Computed values

Formula, Symmetry, Functional, Result
MgZr4Au5, P4/mmm, r2SCAN, "electrons per atom (filled shells, Zr 4d) 3.1; band centre from the Fermi level (filled shells, Zr 4d) -2.21 eV; electrons per atom (filled shells, Au 5d) 9.6; band centre from the Fermi level (filled shells, Au 5d) -5.15 eV"
KGeNbO5, "C2/c, No. 15", r2SCAN, "electrons per atom (filled shells, K 3p) 6.0; band centre from the valence band top (filled shells, K 3p) -10.30 eV; electrons per atom (filled shells, Ge 4s) 0.5; band centre from the valence band top (filled shells, Ge 4s) -6.86 eV; electrons per atom (filled shells, Ge 4p) 0.9; band centre from the valence band top (filled shells, Ge 4p) -3.77 eV"
BaMnAl4, "Pmma, No. 51", r2SCAN, "electrons per atom (filled shells, Ba 5p) 5.9; band centre from the Fermi level (filled shells, Ba 5p) -13.77 eV; electrons per atom (filled shells, Mn 3d) 5.9; band centre from the Fermi level (filled shells, Mn 3d) -2.58 eV; electrons per atom (filled shells, Al 3p) 2.4; band centre from the Fermi level (filled shells, Al 3p) -3.12 eV"
CaPd2Cu3, "P6/mmm, No. 191", r2SCAN, "electrons per atom (filled shells, Pd 4d) 9.6; band centre from the Fermi level (filled shells, Pd 4d) -2.82 eV; electrons per atom (filled shells, Cu 3d) 9.8; band centre from the Fermi level (filled shells, Cu 3d) -2.62 eV"
La2MnVO6, "P2_1/c, No. 14", r2SCAN+U, "electrons per atom (filled shells, V 3d) 2.9; band centre from the valence band top (filled shells, V 3d) -3.78 eV; electrons per atom (filled shells, O 2p) 4.9; band centre from the valence band top (filled shells, O 2p) -3.91 eV"
ZnGaSn2, "P4/mmm, No. 123", r2SCAN, "electrons per atom (filled shells, Zn 3d) 10; band centre from the Fermi level (filled shells, Zn 3d) -7.51 eV; electrons per atom (filled shells, Ga 4s) 1.5; band centre from the Fermi level (filled shells, Ga 4s) -5.25 eV; electrons per atom (filled shells, Ga 4p) 1.9; band centre from the Fermi level (filled shells, Ga 4p) -4.36 eV"
Sr3La(CN2)2F5, "Cm, No. 8", r2SCAN, "electrons per atom (filled shells, N 2p) 4.0; band centre from the valence band top (filled shells, N 2p) -2.52 eV; electrons per atom (filled shells, F 2p) 5.7; band centre from the valence band top (filled shells, F 2p) -4.13 eV"
GdCoGa5, P4/mmm, r2SCAN, "electrons per atom (filled shells, Gd 5d) 2.7; band centre from the Fermi level (filled shells, Gd 5d) -2.97 eV; electrons per atom (filled shells, Gd 4f) 7.0; band centre from the Fermi level (filled shells, Gd 4f) -4.95 eV; electrons per atom (filled shells, Co 3d) 8.0; band centre from the Fermi level (filled shells, Co 3d) -1.79 eV"
Na3Bi2CrSe6, "C2/m, No. 12", r2SCAN+rVV10, "electrons per atom (filled shells, Bi 6s) 2.0; band centre from the valence band top (filled shells, Bi 6s) -10.12 eV; electrons per atom (filled shells, Bi 6p) 2.3; electrons per atom (filled shells, Cr 3d) 4.6; band centre from the valence band top (filled shells, Cr 3d) -2.14 eV; electrons per atom (filled shells, Se 4p) 4.8"
Ag9Ge2O8I, "C2/m, No. 12", r2SCAN, "electrons per atom (filled shells, Ag 4d) 9.8; band centre from the Fermi level (filled shells, Ag 4d) -2.77 eV; electrons per atom (filled shells, Ge 4s) 0.5; band centre from the Fermi level (filled shells, Ge 4s) -8.19 eV; electrons per atom (filled shells, Ge 4p) 1.0; band centre from the Fermi level (filled shells, Ge 4p) -5.26 eV"
LaPdPt2, P4/mmm, r2SCAN, "electrons per atom (filled shells, La 5d) 2.2; band centre from the Fermi level (filled shells, La 5d) -3.26 eV; electrons per atom (filled shells, La 4f) 0.3; band centre from the Fermi level (filled shells, La 4f) -2.39 eV; electrons per atom (filled shells, Pd 4d) 9.3; band centre from the Fermi level (filled shells, Pd 4d) -2.58 eV"
Ba2Ca3Rh2, C2/m, r2SCAN, "electrons per atom (filled shells, Ba 5p) 6.0; band centre from the Fermi level (filled shells, Ba 5p) -13.81 eV; electrons per atom (filled shells, Rh 4d) 9.1; band centre from the Fermi level (filled shells, Rh 4d) -1.61 eV"